Simulation summary

At the r²SCAN level, C1 O1 Sc4 (space group No. 74) shows a unit cell volume of 392.2 Å³ and a number of atoms in the cell of 24. According to r²SCAN, K2NbMo7S16 (space group P1) has a unit cell volume (26 atoms) of 609.7 Å³. According to PET-OMat-S (machine-learned potential), Ge1 Mo1 Si7 W3 (space group No. 38) has a volume of the unit cell (24 atoms) of 332.7 Å³. At the MACE-MPA-0 (machine-learned potential) level, C1 V1 Zr2 (space group No. 194) shows a conventional cell volume of 134.9 Å³ and a number of formula units Z of 2. According to PET-MAD-S 1.6+D3(BJ) (machine-learned potential), wurtzite mercury sulfide (space group No. 186) has a conventional cell volume (4 atoms) of 102.9 Å³. At the LAK level, wurtzite cadmium sulfide shows a volume of the unit cell (4 atoms) of 106.5 Å³. At the r²SCAN level, Al9 Pd3 Sr2 (space group No. 15) shows a unit cell volume (Z = 4) of 1007 Å³ and a volume per atom of 17.99 Å³. According to r2SCAN+rVV10, Rb3ZrS3 (space group C2/m) has a unit cell volume (Z = 4) of 929.0 Å³. At the r²SCAN level, As1 Ga1 In3 Sb3 (space group No. 38) shows a unit cell volume of 512.4 Å³, a number of formula units Z of 2 and a volume per atom of 32.02 Å³. At the HSE level, Ca1 Cd1 Mg2 O4 (space group No. 65) shows a unit-cell volume of 186.2 Å³ and a number of atoms in the cell of 16. At the SevenNet-0 (machine-learned potential) level, AlGaSe5 (space group I-4) shows a volume of the unit cell (14 atoms) of 371.6 Å³. According to r²SCAN, As4 Ni4 Sr3 (space group No. 71) has a unit cell volume (Z = 2) of 426.6 Å³ and a volume per atom of 19.39 Å³.